{"formula": "orthorhombic Cd2SeS", "sg": "#31", "xc": "PET-MAD-S 1.6+D3(BJ) (machine-learned potential)", "volume of the conventional unit cell [Å³]": 212.6, "number of formula units Z": 2}
{"formula": "AuAg2", "sg": "Immm", "xc": "LDA", "volume of the conventional unit cell [Å³]": 97.65, "number of formula units Z": 2, "volume per atom [Å³]": 16.28}